Calculated properties

crystal	symmetry	functional	result
Li₄AgAl	Immm, #71	r²SCAN	imaginary part of the interband dielectric function at 3 eV 3.0; imaginary part of the interband dielectric function at 5 eV 3.4
Ag2Au5Zn2In	P4/mbm	r²SCAN	imaginary part of the interband dielectric function at 0.5 eV 69; imaginary part of the interband dielectric function at 0.75 eV 54; imaginary part of the interband dielectric function at 1 eV 53; imaginary part of the interband dielectric function at 1.25 eV 38; imaginary part of the interband dielectric function at 1.5 eV 25; imaginary part of the interband dielectric function at 2 eV 13
In₅GaBi₂	Pbam, #55	r2SCAN+rVV10	imaginary part of the interband dielectric function at 3 eV 8.9; imaginary part of the interband dielectric function at 5 eV 1.7
Pd4Cu3Ge2	C2/m	r²SCAN	imaginary part of the interband dielectric function at 0.5 eV 56; imaginary part of the interband dielectric function at 0.75 eV 46; imaginary part of the interband dielectric function at 1 eV 30; imaginary part of the interband dielectric function at 1.25 eV 20; imaginary part of the interband dielectric function at 1.5 eV 16; imaginary part of the interband dielectric function at 2 eV 9.9
SrAuIn₂	Cmcm, #63	r²SCAN	imaginary part of the interband dielectric function at 3 eV 13; imaginary part of the interband dielectric function at 5 eV 3.7
NdMnGeH	P4/nmm, #129	r²SCAN	imaginary part of the interband dielectric function at 0.5 eV 15; imaginary part of the interband dielectric function at 0.75 eV 15; imaginary part of the interband dielectric function at 1 eV 14; imaginary part of the interband dielectric function at 1.25 eV 24; imaginary part of the interband dielectric function at 1.5 eV 24; imaginary part of the interband dielectric function at 2 eV 18
Pt₉AgIn₂	P4/mmm, #123	r²SCAN	imaginary part of the interband dielectric function at 3 eV 13; imaginary part of the interband dielectric function at 5 eV 5.7
Ti₃Mn₂	P4/mmm, #123	r²SCAN	imaginary part of the interband dielectric function at 0.5 eV 84; imaginary part of the interband dielectric function at 0.75 eV 46; imaginary part of the interband dielectric function at 1 eV 32; imaginary part of the interband dielectric function at 1.25 eV 26; imaginary part of the interband dielectric function at 1.5 eV 22; imaginary part of the interband dielectric function at 2 eV 17
Y₂ScZrBi₄	P2/m, #10	r2SCAN+rVV10	imaginary part of the interband dielectric function at 3 eV 14; imaginary part of the interband dielectric function at 5 eV 9.0
La2Ni6AlSi	C2/m	r²SCAN	imaginary part of the interband dielectric function at 3 eV 11; imaginary part of the interband dielectric function at 5 eV 7.0
Nb₂V₄Si₃C₃	C2/c, #15	r²SCAN	imaginary part of the interband dielectric function at 3 eV 15; imaginary part of the interband dielectric function at 5 eV 13
YRhZn	Cmcm, #63	r²SCAN	imaginary part of the interband dielectric function at 0.5 eV 82; imaginary part of the interband dielectric function at 0.75 eV 48; imaginary part of the interband dielectric function at 1 eV 26; imaginary part of the interband dielectric function at 1.25 eV 17; imaginary part of the interband dielectric function at 1.5 eV 14; imaginary part of the interband dielectric function at 2 eV 15
La₃AsS₂	Immm, #71	r2SCAN+rVV10	imaginary part of the interband dielectric function at 3 eV 4.3; imaginary part of the interband dielectric function at 5 eV 5.4
Zr2Rh3In2	R-3m	r²SCAN	imaginary part of the interband dielectric function at 0.5 eV 40; imaginary part of the interband dielectric function at 0.75 eV 36; imaginary part of the interband dielectric function at 1 eV 30; imaginary part of the interband dielectric function at 1.25 eV 23; imaginary part of the interband dielectric function at 1.5 eV 17; imaginary part of the interband dielectric function at 2 eV 19
Al	-	r²SCAN	imaginary part of the interband dielectric function at 0.5 eV 21; imaginary part of the interband dielectric function at 0.75 eV 52; imaginary part of the interband dielectric function at 1 eV 56; imaginary part of the interband dielectric function at 1.25 eV 22; imaginary part of the interband dielectric function at 1.5 eV 17; imaginary part of the interband dielectric function at 2 eV 39
Mn₂NiN	P6₃/mmc, #194	r²SCAN	imaginary part of the interband dielectric function at 0.5 eV 70; imaginary part of the interband dielectric function at 0.75 eV 56; imaginary part of the interband dielectric function at 1 eV 37; imaginary part of the interband dielectric function at 1.25 eV 28; imaginary part of the interband dielectric function at 1.5 eV 24; imaginary part of the interband dielectric function at 2 eV 21